With r²SCAN+rVV10, we obtain for orthorhombic Li₂GeO₃ (Cmc2₁) a cell volume V (Z = 4) of 250.3 Å³. Calculations on tetragonal Pt₅Sc₃ (P4/mmm) with PBE yield a cell volume V of 134.9 Å³, a number of atoms in the cell of 8 and a volume per atom of 16.86 Å³. Calculations on eta-Cu₃Ti₃O with r2SCAN yield a cell volume of 1392 Å³ and a number of formula units Z of 16. Calculations on ThReCo (Imma) with r2SCAN yield a unit-cell volume of 220.2 Å³ and a number of atoms in the cell of 12. With r2SCAN, we obtain for monoclinic Sn₂Cd₂AsP₂Sb (C2) a unit cell volume of 453.8 Å³ and a number of formula units Z of 2. Calculations on K2SCl6 (Fm-3m) with PET-OMAD-S (machine-learned potential) yield a volume of the conventional unit cell of 895.3 Å³ and a number of formula units Z of 4. Calculations on tetragonal Sn₄NiMg (I4/mcm) with r2SCAN yield a cell volume V of 538.6 Å³ and a number of formula units Z of 4. With MACE-MPA-0 (machine-learned potential), we obtain for wurtzite AlSb (P63mc) a unit cell volume (4 atoms) of 119.8 Å³. Calculations on tetragonal IrFe₄ (I4/m) with PET-OMat-S (machine-learned potential) yield a volume of the unit cell (Z = 2) of 123.6 Å³. With HSEsol, we obtain for B2 AlRu a volume of the unit cell (Z = 1) of 25.79 Å³ and a volume per atom of 12.89 Å³. Calculations on monoclinic HfSSe (P2/m) with optB88-vdW yield a unit cell volume (Z = 2) of 144.3 Å³. Calculations on monoclinic NaAsSe₂ (Cc) with r²SCAN+rVV10 yield a unit-cell volume (Z = 4) of 412.0 Å³ and a volume per atom of 25.75 Å³. Calculations on tetragonal SnInAg₆ (P4/mmm) with PET-MAD-S 1.6 (machine-learned potential) yield a cell volume of 149.6 Å³, a number of atoms in the cell of 8 and a volume per atom of 18.71 Å³. With PBEsol, we obtain for orthorhombic MoScB₄ (Immm) a unit cell volume of 107.2 Å³, a number of atoms in the cell of 12 and a volume per atom of 8.930 Å³. Calculations on Ta3Pd2 (I4/mmm) with PET-MAD-S 1.6 (machine-learned potential) yield a conventional cell volume of 167.3 Å³, a number of formula units Z of 2 and a volume per atom of 16.73 Å³. Calculations on tetragonal Rh₃Cu (I4/mmm) with HISS yield a volume of the conventional unit cell of 104.3 Å³ and a number of formula units Z of 2. With HSE06, we obtain for monoclinic Sr₅GeP₂ (C2/c) a volume of the conventional unit cell (Z = 4) of 1029 Å³. With PBEsol, we obtain for orthorhombic NiPdIr₄ (Amm2) a cell volume V of 163.9 Å³ and a number of atoms in the cell of 12. Calculations on rhombohedral Ru₃MoGe₄ (R3) with PBEsol yield a conventional cell volume (hexagonal axes, Z = 3) of 343.9 Å³. Calculations on monoclinic Ta₂AsP (Cm) with r²SCAN+rVV10 yield a unit-cell volume of 262.6 Å³, a number of formula units Z of 4 and a volume per atom of 16.41 Å³. With r²SCAN-L, we obtain for tetragonal RuY₂Si₂ (P4/mbm) a volume of the conventional unit cell of 191.1 Å³ and a number of atoms in the cell of 10. With SOGGA11, we obtain for tetragonal Ga₄NPAs₂ (I4̄2m) a unit cell volume (32 atoms) of 602.7 Å³. Calculations on hexagonal TaSi₂ with MS-PBEl yield a cell volume V (9 atoms) of 129.6 Å³ and a volume per atom of 14.40 Å³. Calculations on triclinic Au₅Ag₃S₄ (P1) with r²SCAN+rVV10 yield a unit cell volume of 248.8 Å³, a number of formula units Z of 1 and a volume per atom of 20.73 Å³.